HSEsol gives La6Sb2Se3S (space group C2) an average volume per atom of 29.1 A^3/atom.

r2SCAN+rVV10 predicts that C7H3Cl2NO4 (space group P-1) has a formation energy of -0.31 eV per atom.